| Formula | Space group | Case | Method | Volume calculated with the RPBE functional [A^3/atom] | ΔE_f (RPBE) [eV atom⁻¹] |
|---|---|---|---|---|---|
| monoclinic NiTa2H3 | Cc | compare: mixture | RPBE | 9.11 | -0.096 |
| orthorhombic Sc3SeS2 | Immm | compare: mixture | RPBE | 19.26 | -1.661 |